## ordered LiHgP0.5Sb0.5 (space group R3m, #160)
HISS+SOC results
volume per atom: 21.4 A^3/atom